HSE06 run on CuAu-I ordered In₀.₅Ga₀.₅As (space group P-4m2), pair made of interstitial H and Sn at the In position, chemically ordered alloy finished: association energy (Fermi energy at the valence band edge, isolated defects minus complex) = -0.28 eV, association energy (Fermi energy at mid-gap, isolated defects minus complex) = -0.28 eV, association energy (Fermi energy at the conduction band edge, isolated defects minus complex) = -0.01 eV, association energy (neutral pair from neutral constituents, isolated defects minus complex) = -0.01 eV
r2SCAN run on MgP₆N₁₂H₄ (space group Cmce) finished: average on-site IFC (Mg) = 97 N/m, average on-site IFC (P) = 810 N/m, average on-site IFC (N) = 515 N/m, average on-site IFC (H) = 250 N/m
r2SCAN run on YScZn₄ (space group P6/mmm) finished: plasma frequency = 4.65 eV, rms electron group velocity at EF = 5.65 ×10⁵ m/s, ρ0 × λ = 13.6 ×10⁻¹⁶ Ω m², min. plasma freq. = 4.60 eV, maximum plasma energy ħω_p = 4.67 eV, resistivity–mean free path product along the best axis = 12.3 ×10⁻¹⁶ Ω m²
r2SCAN run on PbCdSe2 (space group P4/mmm) finished: cell length a = 4.207 Å, c-axis length = 5.949 Å, ρ_calc = 7.530 g/cm^3, average distance from each atom to its closest neighbor = 2.974 Å
r2SCAN run on Ga₄Sn (space group C2/m) finished: bare Drude plasma energy = 6.85 eV, smallest principal Drude plasma energy ħω_p = 5.92 eV, energy of the lowest-lying plasmon = 13.63 eV, negative of the ratio of the real to the imaginary part of the permittivity at 633 nm = 1.1, solar absorptance of an opaque sample = 21 %, fraction of daylight transmitted by a 10-nm-thick film = 13 %
r²SCAN with spin–orbit coupling run on In₂WO₆ (space group P4₂/mnm), hole transport finished: maximum PF/τ at 300 K = 5.2 ×10¹⁰ W/(m K² s), maximum PF/τ at 600 K = 14 ×10¹⁰ W/(m K² s), maximum PF/τ at 900 K = 22 ×10¹⁰ W/(m K² s)
r2SCAN run on Sr2Pd4Ge3Si (space group P-4m2) finished: plasma frequency = 5.08 eV, rms electron group velocity at EF = 6.64 ×10⁵ m/s, ρ0 × λ = 12.9 ×10⁻¹⁶ Ω m², min. plasma freq. = 3.25 eV, maximum plasma energy ħω_p = 5.79 eV, resistivity–mean free path product along the best axis = 9.73 ×10⁻¹⁶ Ω m²
r2SCAN run on EuPaN₂ (space group R-3m) finished: magnitude of the Eu spin magnetic moment with spin-orbit coupling = 6.68 μB
r²SCAN+rVV10 run on Y₈Ge₃Te₅ (space group R-3m) finished: imaginary part of the interband dielectric function at 3 eV = 7.4, imaginary part of the interband dielectric function at 5 eV = 10
r2SCAN run on Ta₂WRu (space group Fm-3m) finished: imaginary part of the interband dielectric function at 3 eV = 27, imaginary part of the interband dielectric function at 5 eV = 18
HSE06 run on Sr₂Ag₂BiSb (space group P-6m2) finished: calculated smallest direct gap = 0.21 eV, calculated band gap including spin-orbit coupling = 0.00 eV
r²SCAN+U run on Li₂Ni₃SbO₈ (space group R-3) finished: ΔEf = -1.48 eV per atom
r²SCAN with spin–orbit coupling run on WCo₅Al₄ (space group P4/mmm) finished: magnetic anisotropy constant K = 0.54 MJ/m³, MCA energy = 0.080 meV per magnetic atom
r²SCAN with spin–orbit coupling run on MnCoC (space group P21/c) finished: spin magnetisation = 1.42 T
r2SCAN run on Tl₃HgZn₂F₉ (space group P-3m1) finished: calculated spin-orbit-corrected direct band-gap energy = 3.61 eV
r2SCAN run on BeCdO2 (space group I-42d), at 12 GPa (remark: without LO-TO splitting) finished: highest phonon wavenumber at q = 0 (without LO–TO splitting) = 794 cm⁻¹